| formula | space group | system | method | remark | result | experiment |
|---|---|---|---|---|---|---|
| InGeIrO<sub>6</sub> | P-31c | at 300 K | r2SCAN | - | lattice contribution to the thermal conductivity parallel to a 14 W/(m K); κ<sub>L</sub> along b 14 W/(m K); phonon thermal conductivity parallel to c 9.8 W/(m K) | - |
| MgMnGa<sub>4</sub>Se<sub>8</sub> | C2 | at 300 K | r²SCAN+rVV10 | - | lattice component of thermal conductivity (κ<sub>l</sub>) 5.9 W/(m K); κ<sub>L</sub> (isotopically pure) 6.1 W/(m K); κ<sub>L</sub> at 100 nm grain size 3.1 W/(m K); thermal diffusivity of the lattice 3.8 mm²/s; volumetric heat capacity at constant volume 1.56 MJ/(m³ K); heat-capacity-weighted anharmonic linewidth (% of frequency) 0.82 | - |
| LaYSe<sub>3</sub> | Pnma | at 600 K | r²SCAN+rVV10 | - | lattice contribution to the thermal conductivity parallel to a 1.1 W/(m K); κ<sub>L</sub> along b 1.7 W/(m K); phonon thermal conductivity parallel to c 0.89 W/(m K) | - |
| Na<sub>2</sub>MgGeO<sub>4</sub> | Pc | at 600 K | r2SCAN | - | lattice contribution to the thermal conductivity parallel to a 3.6 W/(m K); κ<sub>L</sub> along b 3.2 W/(m K); phonon thermal conductivity parallel to c 4.2 W/(m K) | - |
| Bi<sub>2</sub>RuO<sub>6</sub> | P4<sub>2</sub>/mnm | at 300 K | r2SCAN | metallic, and in good metals electrons carry most of the heat; the lattice part leaves out scattering by electrons, so may be too high | lattice component of thermal conductivity (κ<sub>l</sub>) 3.2 W/(m K); κ<sub>L</sub> (isotopically pure) 3.2 W/(m K); κ<sub>L</sub> at 100 nm grain size 2.7 W/(m K); thermal diffusivity of the lattice 1.3 mm²/s; volumetric heat capacity at constant volume 2.51 MJ/(m³ K); heat-capacity-weighted anharmonic linewidth (% of frequency) 4.0 | - |
| Ti<sub>3</sub>GaC<sub>2</sub> MAX phase | - | at 600 K | r2SCAN | metallic, and in good metals electrons carry most of the heat; by r2SCAN, their part is 38 W/(m K) at 300 K; the lattice part leaves out scattering by electrons, so may be too high | lattice component of thermal conductivity (κ<sub>l</sub>) 8.0 W/(m K); κ<sub>L</sub> (isotopically pure) 8.2 W/(m K); κ<sub>L</sub> at 100 nm grain size 5.9 W/(m K); thermal diffusivity of the lattice 2.6 mm²/s; volumetric heat capacity at constant volume 3.06 MJ/(m³ K); heat-capacity-weighted anharmonic linewidth (% of frequency) 1.9 | - |
| BaBi<sub>2</sub>O<sub>6</sub> | P-31m | at 600 K | r2SCAN | - | lattice contribution to the thermal conductivity parallel to a 2.5 W/(m K); κ<sub>L</sub> along b 2.5 W/(m K); phonon thermal conductivity parallel to c 1.3 W/(m K) | - |
| LaBS<sub>3</sub> | Pna2<sub>1</sub> | at 300 K | r2SCAN | - | lattice component of thermal conductivity (κ<sub>l</sub>) 1.6 W/(m K); κ<sub>L</sub> (isotopically pure) 1.6 W/(m K); κ<sub>L</sub> at 100 nm grain size 1.2 W/(m K); thermal diffusivity of the lattice 1.0 mm²/s; volumetric heat capacity at constant volume 1.60 MJ/(m³ K); heat-capacity-weighted anharmonic linewidth (% of frequency) 2.2 | - |
| BeIn<sub>2</sub>S<sub>4</sub> | I-42m | at 300 K | r2SCAN | - | lattice component of thermal conductivity (κ<sub>l</sub>) 11 W/(m K); κ<sub>L</sub> (isotopically pure) 11 W/(m K); κ<sub>L</sub> at 100 nm grain size 4.2 W/(m K); thermal diffusivity of the lattice 7.1 mm²/s; volumetric heat capacity at constant volume 1.57 MJ/(m³ K); heat-capacity-weighted anharmonic linewidth (% of frequency) 1.2 | - |
| SrDy2S4 | Pnma | at 300 K | r2SCAN | - | lattice component of thermal conductivity (κ<sub>l</sub>) 2.3 W/(m K); κ<sub>L</sub> (isotopically pure) 2.3 W/(m K); κ<sub>L</sub> at 100 nm grain size 1.6 W/(m K); thermal diffusivity of the lattice 1.4 mm²/s; volumetric heat capacity at constant volume 1.58 MJ/(m³ K); heat-capacity-weighted anharmonic linewidth (% of frequency) 2.2 | - |
| YbBi<sub>2</sub>O<sub>4</sub>Cl | P4/mmm | at 600 K | r2SCAN | - | lattice component of thermal conductivity (κ<sub>l</sub>) 3.5 W/(m K); κ<sub>L</sub> (isotopically pure) 3.5 W/(m K); κ<sub>L</sub> at 100 nm grain size 3.0 W/(m K); thermal diffusivity of the lattice 1.4 mm²/s; volumetric heat capacity at constant volume 2.41 MJ/(m³ K); heat-capacity-weighted anharmonic linewidth (% of frequency) 5.9 | - |
| PdSiSeS<sub>2</sub> | C2/m | at 600 K | r²SCAN+rVV10 | - | lattice contribution to the thermal conductivity parallel to a 0.73 W/(m K); κ<sub>L</sub> along b 16 W/(m K); phonon thermal conductivity parallel to c 0.77 W/(m K) | - |
| Ba2MgTeO6 | Fm-3m | at 300 K | r2SCAN | - | lattice component of thermal conductivity (κ<sub>l</sub>) 7.7 W/(m K); κ<sub>L</sub> (isotopically pure) 7.8 W/(m K); κ<sub>L</sub> at 100 nm grain size 4.8 W/(m K); thermal diffusivity of the lattice 3.1 mm²/s; volumetric heat capacity at constant volume 2.46 MJ/(m³ K); heat-capacity-weighted anharmonic linewidth (% of frequency) 1.8 | - |
| scandium(III) telluride (Sc<sub>2</sub>Te<sub>3</sub>) | R-3 | at 600 K | r²SCAN+rVV10 | - | lattice contribution to the thermal conductivity parallel to a 1.9 W/(m K); κ<sub>L</sub> along b 1.9 W/(m K); phonon thermal conductivity parallel to c 1.5 W/(m K) | - |
| SrMg<sub>3</sub>Si<sub>2</sub> | C2/m | at 300 K | r2SCAN | metallic, and in good metals electrons carry most of the heat; the lattice part leaves out scattering by electrons, so may be too high | lattice contribution to the thermal conductivity parallel to a 2.2 W/(m K); κ<sub>L</sub> along b 2.5 W/(m K); phonon thermal conductivity parallel to c 2.0 W/(m K) | - |
| Ba3LaRuIrO9 | P63mc | at 300 K | r2SCAN | - | lattice contribution to the thermal conductivity parallel to a 1.1 W/(m K); κ<sub>L</sub> along b 1.1 W/(m K); phonon thermal conductivity parallel to c 0.82 W/(m K) | - |
| Ag<sub>2</sub>In<sub>2</sub>SiS<sub>6</sub> | Cc | at 300 K | r2SCAN | - | lattice component of thermal conductivity (κ<sub>l</sub>) 0.62 W/(m K); κ<sub>L</sub> (isotopically pure) 0.62 W/(m K); κ<sub>L</sub> at 100 nm grain size 0.44 W/(m K); thermal diffusivity of the lattice 0.38 mm²/s; volumetric heat capacity at constant volume 1.61 MJ/(m³ K); heat-capacity-weighted anharmonic linewidth (% of frequency) 5.1 | - |
| Ba2GeTe2S2 | P21/m | at 600 K | r²SCAN+rVV10 | - | lattice component of thermal conductivity (κ<sub>l</sub>) 0.64 W/(m K); κ<sub>L</sub> (isotopically pure) 0.65 W/(m K); κ<sub>L</sub> at 100 nm grain size 0.55 W/(m K); thermal diffusivity of the lattice 0.50 mm²/s; volumetric heat capacity at constant volume 1.28 MJ/(m³ K); heat-capacity-weighted anharmonic linewidth (% of frequency) 5.5 | - |
| CuSi2P3 | Imm2 | at 300 K | r2SCAN | - | lattice component of thermal conductivity (κ<sub>l</sub>) 30 W/(m K); κ<sub>L</sub> (isotopically pure) 30 W/(m K); κ<sub>L</sub> at 100 nm grain size 10 W/(m K); thermal diffusivity of the lattice 15 mm²/s; volumetric heat capacity at constant volume 1.91 MJ/(m³ K); heat-capacity-weighted anharmonic linewidth (% of frequency) 0.63 | - |
| scheelite strontium tungstate | - | at 300 K | r2SCAN | - | lattice component of thermal conductivity (κ<sub>l</sub>) 3.1 W/(m K); κ<sub>L</sub> (isotopically pure) 3.1 W/(m K); κ<sub>L</sub> at 100 nm grain size 2.4 W/(m K); thermal diffusivity of the lattice 1.4 mm²/s; volumetric heat capacity at constant volume 2.16 MJ/(m³ K); heat-capacity-weighted anharmonic linewidth (% of frequency) 2.2 | thermal conductivity = 3 W/(m K) (single crystal, 298 K) |
| ZnBeSe<sub>2</sub> | Pna2<sub>1</sub> | at 300 K | r2SCAN | - | lattice contribution to the thermal conductivity parallel to a 14 W/(m K); κ<sub>L</sub> along b 15 W/(m K); phonon thermal conductivity parallel to c 17 W/(m K) | - |
| Ge<sub>3</sub>TeSe<sub>2</sub> | P3m1 | at 600 K | r²SCAN+rVV10 | - | lattice contribution to the thermal conductivity parallel to a 1.3 W/(m K); κ<sub>L</sub> along b 1.3 W/(m K); phonon thermal conductivity parallel to c 0.70 W/(m K) | - |
| Sr<sub>4</sub>PtO<sub>6</sub> | R-3c | at 300 K | r2SCAN | - | lattice contribution to the thermal conductivity parallel to a 3.4 W/(m K); κ<sub>L</sub> along b 3.4 W/(m K); phonon thermal conductivity parallel to c 4.2 W/(m K) | - |
| FeZr<sub>3</sub>F<sub>15</sub> | R-3c | at 600 K | r²SCAN+U | - | lattice component of thermal conductivity (κ<sub>l</sub>) 2.1 W/(m K); κ<sub>L</sub> (isotopically pure) 2.1 W/(m K); κ<sub>L</sub> at 100 nm grain size 2.0 W/(m K); thermal diffusivity of the lattice 0.65 mm²/s; volumetric heat capacity at constant volume 3.28 MJ/(m³ K); heat-capacity-weighted anharmonic linewidth (% of frequency) 7.0 | - |
| lanthanum fluoride sulfide (LaSF) | P4/nmm | at 600 K | r2SCAN | - | lattice component of thermal conductivity (κ<sub>l</sub>) 2.3 W/(m K); κ<sub>L</sub> (isotopically pure) 2.3 W/(m K); κ<sub>L</sub> at 100 nm grain size 2.0 W/(m K); thermal diffusivity of the lattice 1.1 mm²/s; volumetric heat capacity at constant volume 2.12 MJ/(m³ K); heat-capacity-weighted anharmonic linewidth (% of frequency) 4.6 | - |
| NaSmCoWO6 | P21 | at 300 K | r²SCAN+U | - | lattice component of thermal conductivity (κ<sub>l</sub>) 3.7 W/(m K); κ<sub>L</sub> (isotopically pure) 3.7 W/(m K); κ<sub>L</sub> at 100 nm grain size 2.5 W/(m K); thermal diffusivity of the lattice 1.3 mm²/s; volumetric heat capacity at constant volume 2.78 MJ/(m³ K); heat-capacity-weighted anharmonic linewidth (% of frequency) 2.7 | - |
| MgIn<sub>2</sub>N<sub>2</sub> | R-3m | at 600 K | r2SCAN | - | lattice component of thermal conductivity (κ<sub>l</sub>) 4.4 W/(m K); κ<sub>L</sub> (isotopically pure) 4.4 W/(m K); κ<sub>L</sub> at 100 nm grain size 3.2 W/(m K); thermal diffusivity of the lattice 1.6 mm²/s; volumetric heat capacity at constant volume 2.71 MJ/(m³ K); heat-capacity-weighted anharmonic linewidth (% of frequency) 6.6 | - |
| GeIrS | P21/c | at 600 K | r2SCAN | - | lattice component of thermal conductivity (κ<sub>l</sub>) 10 W/(m K); κ<sub>L</sub> (isotopically pure) 10 W/(m K); κ<sub>L</sub> at 100 nm grain size 6.1 W/(m K); thermal diffusivity of the lattice 4.2 mm²/s; volumetric heat capacity at constant volume 2.41 MJ/(m³ K); heat-capacity-weighted anharmonic linewidth (% of frequency) 0.78 | - |
| CdAlSbSe | R3m | at 300 K | r²SCAN+rVV10 | - | lattice contribution to the thermal conductivity parallel to a 9.4 W/(m K); κ<sub>L</sub> along b 9.4 W/(m K); phonon thermal conductivity parallel to c 7.7 W/(m K) | - |
| LiGeBO<sub>4</sub> | I-4 | at 300 K | r2SCAN | - | lattice component of thermal conductivity (κ<sub>l</sub>) 22 W/(m K); κ<sub>L</sub> (isotopically pure) 23 W/(m K); κ<sub>L</sub> at 100 nm grain size 12 W/(m K); thermal diffusivity of the lattice 8.6 mm²/s; volumetric heat capacity at constant volume 2.53 MJ/(m³ K); heat-capacity-weighted anharmonic linewidth (% of frequency) 0.82 | - |
| La3BeCrS7 | P63 | at 300 K | r2SCAN | - | lattice component of thermal conductivity (κ<sub>l</sub>) 2.5 W/(m K); κ<sub>L</sub> (isotopically pure) 2.5 W/(m K); κ<sub>L</sub> at 100 nm grain size 1.7 W/(m K); thermal diffusivity of the lattice 1.5 mm²/s; volumetric heat capacity at constant volume 1.66 MJ/(m³ K); heat-capacity-weighted anharmonic linewidth (% of frequency) 1.5 | - |
| WMoSe<sub>3</sub>S | P3m1 | at 300 K | r²SCAN+rVV10 | - | lattice contribution to the thermal conductivity parallel to a 68 W/(m K); κ<sub>L</sub> along b 68 W/(m K); phonon thermal conductivity parallel to c 1.3 W/(m K) | - |